compound  symmetry  method  remark  result
wurtzite AlN  P63mc  DFT (PBE)  -  unit-cell volume 42.48 Å³; number of formula units Z 2
Ag4Ge2HgTe7  Cc  DFT (PBEsol)  -  unit-cell volume (Z = 4) 1719 Å³
Au8GeSn2  C2/m  r2SCAN meta-GGA  -  unit-cell volume (22 atoms) 452.3 Å³
WAs2Te2  R3m  r²SCAN+rVV10  -  unit-cell volume (hexagonal axes, Z = 3) 385.4 Å³; volume per atom 25.69 Å³
HNaO4Te  P21/c  r2SCAN meta-GGA  -  unit-cell volume 375.7 Å³; number of formula units Z 4; volume per atom 13.42 Å³
IrMn  P4/mmm  rMS-RPBEl  -  unit-cell volume 26.14 Å³; number of formula units Z 1
rutile GeO2  -  DFT (PBE)  -  unit-cell volume (Z = 2) 58.50 Å³; volume per atom 9.750 Å³
CSnZr2 MAX phase  P63/mmc  DFT (PBEsol)  -  unit-cell volume (Z = 2) 140.7 Å³
Cu4FeS7Si2  C2  MACE-MPA-0 (machine-learned potential)  not the ground state  unit-cell volume 505.9 Å³; number of formula units Z 2; volume per atom 18.07 Å³
Cs2Cu3F11Sb  Pm  r²SCAN+U  -  unit-cell volume 567.1 Å³; number of atoms in the cell 34
LiMgPt2  Fm-3m  r2SCAN meta-GGA  -  unit-cell volume 225.4 Å³; number of atoms in the cell 16
AlB2As3  I-4m2  MACE-MPA-0 (machine-learned potential)  -  unit-cell volume (12 atoms) 199.8 Å³
AsGa4P3  R3m  SevenNet-0 (machine-learned potential)  -  unit-cell volume (hexagonal axes) 515.9 Å³; number of formula units Z 3
Al3Au2Sr  P6/mmm  MS-PBEl  -  unit-cell volume (6 atoms) 120.6 Å³
Ge2Mg3N8Si2Zn  P1  DFT (PBEsol)  -  unit-cell volume 177.4 Å³; number of formula units Z 1; volume per atom 11.09 Å³
ordered Si0.5Ge0.5  R-3m  r2SCAN meta-GGA  -  unit-cell volume (hexagonal axes, 12 atoms) 256.7 Å³
As3Fe2Ti3Zr  Amm2  HSE06 hybrid DFT  doubtful  unit-cell volume (Z = 2) 279.7 Å³
BO3Y  Pnma  r²SCAN+U  -  unit-cell volume (Z = 4) 240.0 Å³; volume per atom 12.00 Å³
Al2HfMoO8  Cm  r2SCAN meta-GGA  -  unit-cell volume (24 atoms) 285.0 Å³; volume per atom 11.87 Å³
CaO2S2Sr3  P4/mmm  rSCAN  -  unit-cell volume 177.3 Å³; number of atoms in the cell 8; volume per atom 22.16 Å³
BiO9Ta3  Pc  HSE06 hybrid DFT  -  unit-cell volume 335.7 Å³; number of atoms in the cell 26
AgBr3Fr4  Cmmm  r²SCAN+rVV10  -  unit-cell volume (Z = 2) 812.8 Å³; volume per atom 50.80 Å³
Zr5Ge3C  P63/mcm  DFT (PBE)  -  unit-cell volume (18 atoms) 321.8 Å³; volume per atom 17.88 Å³
Li6LuSb4Y  C2/m  r2SCAN meta-GGA  -  unit-cell volume (Z = 2) 504.0 Å³; volume per atom 21.00 Å³
Ti2NbSn  Fm-3m  rMS-RPBEl  -  unit-cell volume 285.0 Å³; number of atoms in the cell 16; volume per atom 17.82 Å³
Cu2MgSSe3Si  Cm  PET-MAD-S 1.6 (machine-learned potential)  -  unit-cell volume 336.9 Å³; number of formula units Z 2
RhRu2  Cmcm  PET-OMAD-S (machine-learned potential)  -  unit-cell volume 160.1 Å³; number of formula units Z 4; volume per atom 13.34 Å³
Hg2Zn2TeSe3  Fmm2  Stillinger-Weber (force field)  -  unit-cell volume 855.3 Å³; number of formula units Z 4
Mg2Rh5AlSi2  P4/mbm  r2SCAN meta-GGA  -  unit-cell volume 290.2 Å³; number of formula units Z 2; volume per atom 14.51 Å³
Ba2FNPb2Sr4  Cmmm  r²SCAN+rVV10  -  unit-cell volume 607.0 Å³; number of atoms in the cell 20
PaMnSi3  I4mm  r2SCAN meta-GGA  -  unit-cell volume 159.2 Å³; number of formula units Z 2
AlAu2GaS4  I-4  DFT (PBE)  -  unit-cell volume 344.2 Å³; number of formula units Z 2; volume per atom 21.51 Å³